DFT results

formula & symmetry & case & theory & result \\
\hline
YScNi2Al & Imm2 & (101) surface, ending in Al over Sc and, on the other side, ending in Y over 2 Ni & r2SCAN & average surface energy of the two slab faces 1.72 J m-2; mean tensile surface stress τ (in-plane average) 1.7 N/m \\
Tl2Cu2SnTe4 & Fmm2 & - & HSE06 & V/N 29 Å³ per atom \\
Al3MoRu4 & #123 & - & r2SCAN & EFG V_zz (Mo) -0.40 ×10²¹ V/m²; EFG asymmetry parameter η at the Mo site 0.00; size of the Mo NMR quadrupolar coupling C_Q 0.215 MHz; maximum molybdenum nuclear quadrupole resonance (NQR) frequency 0.065 MHz; EFG V_zz (Ru) 2.65 ×10²¹ V/m²; EFG asymmetry parameter η at the Ru site 0.06 \\
CoFeNi3 & #8 & - & r2SCAN & Fe–neighbour distance averaged over the 12 closest atoms 2.489 angstrom; Co–neighbour distance averaged over the 12 closest atoms 2.483 angstrom \\